Calculated properties

According to r2SCAN+U, α-MoNiO₄ has a crystallographic density D_x of 4.92 g/cc and a formation energy with respect to competing phases of -61 meV/atom. According to r2SCAN, Li7V5S12 [P-1] has a crystallographic density D_x of 2.98 g/cc, a formation energy with respect to competing phases of 20 meV/atom and a crystal binding energy relative to isolated atoms of 4.22 eV/atom. At the r2SCAN level, GaPdAg₃O₄ [P2₁/m] shows a crystallographic density D_x of 7.91 g/cc, a formation energy with respect to competing phases of 27 meV/atom, a crystal binding energy relative to isolated atoms of 3.79 eV/atom and a DOS at E_F of 0.13 per eV per atom. Experimentally, AlCo (B2, Pm-3m) has a density of 6.14 g/cm³ (from lattice parameters). At the r2SCAN level, AlCo [P2₁3] shows a crystallographic density D_x of 6.066 g/cc, an average nearest-neighbor distance of 2.356 Å, a lattice parameter a of 4.548 Å and an average distance between Co and its 7 nearest neighbours of 2.438 Å. According to r2SCAN+rVV10, ZnScInSe4 [P21/c] has a crystallographic density D_x of 4.97 g/cc, a formation energy with respect to competing phases of 16 meV/atom and a crystal binding energy relative to isolated atoms of 3.94 eV/atom. At the r2SCAN level, In5GaF8 [I-4] shows a crystallographic density D_x of 4.74 g/cc. At the r2SCAN level, amorphous Zr₀.₆Ta₀.₃₄Si₀.₀₆ alloy (remark: a learned potential made the glass) shows a mass density ρ_m of 9.30 g/cc. At the r2SCAN+rVV10 level, Li(O2)4 [P2/m] shows a crystallographic density D_x of 2.14 g/cc. Experimentally, Te2SO7 (Pmn21) has a density of 4.61 g/cm³ (calculated from X-ray cell). According to r2SCAN+rVV10, Te2SO7 [Pmn21] has a crystallographic density D_x of 4.66 g/cc, a formation energy with respect to competing phases of -46 meV/atom and a crystal binding energy relative to isolated atoms of 4.04 eV/atom. At the r2SCAN+rVV10 level, amorphous B36Si33Al31 oxynitride with 36% N (remark: a learned potential made the glass) shows a dens. of 2.593 g/cc, a Young's modulus E of 121.263 GPa, a mean cationic coordination number ⟨CN⟩ of 3.738, an average bond distance of 1.654 Å and a formation energy relative to the pure elements of -2.148 eV/atom. According to r2SCAN, amorphous Ni60Hf31Ta9 (remark: a learned potential made the glass; some cells are partly ordered) has a mass density ρ_m of 12.3 g/cc. According to r2SCAN, Cs2CuMnSe2S2 [Fdd2] has a crystallographic density D_x of 4.04 g/cc, a formation energy with respect to competing phases of 48 meV/atom and a crystal binding energy relative to isolated atoms of 3.37 eV/atom. At the r2SCAN level, KCuCO3 [C2/m] shows a crystallographic density D_x of 3.24 g/cc, a formation energy with respect to competing phases of 28 meV/atom and a crystal binding energy relative to isolated atoms of 4.93 eV/atom. At the r2SCAN+rVV10 level, a-Hf₀.₆Si₀.₃₅Mg₀.₀₅O₁.₉₅ (remark: a learned potential made the glass) shows a dens. of 6.593 g/cc, a Young's modulus E of 110.333 GPa, a mean cationic coordination number ⟨CN⟩ of 5.332, an average bond distance of 1.971 Å and a formation energy relative to the pure elements of -3.396 eV/atom. Experiment gives TiOF (rutile, P42/mnm) a density of 4.22 g/cm³ (X-ray density, X-ray cell). At the r2SCAN+D4 level, TiOF [P4/mmm] shows a crystallographic density D_x of 4.31 g/cc, a formation energy with respect to competing phases of 3 meV/atom and a DOS at E_F of 0.38 per eV per atom. Experiment gives unstrained Pt3Fe (isoferroplatinum, Pm-3m) a density of 18.41 g/cm³ (calculated from X-ray cell). According to r2SCAN, L12 Pt₃Fe (under biaxial strain of -0.8% in the (001) plane) (remark: not the ground state) has a crystallographic density D_x of 18.20 g/cc, an average nearest-neighbor distance of 2.728 Å, a shortest Pt–neighbor distance in the first coordination shell of 2.728 Å, a distance from platinum to the furthest atom in its first coordination sphere of 2.753 Å and a lattice strain Δd/d_0 of the (001) planes of 1.019 %.